triclinic GaCdCl₄ (P1̄) by HSE06 → theoretical direct band gap 3.97 eV, theoretical band gap with SOC 3.69 eV